First-principles data

Li3PrBi2 [P-3m1] by r2SCAN + spin-orbit coupling (remark: The undoped crystal's own electrons and holes change the coefficient by 10 μV/K or more up to 10²⁰ per cm³ at 300 K, up to 10²⁰ at 600 K and up to 10²⁰ at 900 K, and the second set's often at heavier doping and lower temperature too. Those values, of which some even have their sign reversed, hang on the overlap, and on giving electrons and holes the same relaxation time. r2SCAN can close a real gap. In the DFT code and without spin-orbit coupling, HSE06 gives these bands no gap) -> intrinsic electrical conductivity divided by the relaxation time at 300 K 38 ×10¹⁸ per Ω m s, intrinsic electrical conductivity divided by the relaxation time at 600 K 40 ×10¹⁸ per Ω m s, intrinsic electrical conductivity divided by the relaxation time at 900 K 45 ×10¹⁸ per Ω m s
ZrNi3 on ZnO(10-10) by r2SCAN with HSE06 band edges (remark: this method failed its lab check) -> Schottky barrier to the conduction band -0.22 eV, Schottky barrier to the valence band 2.72 eV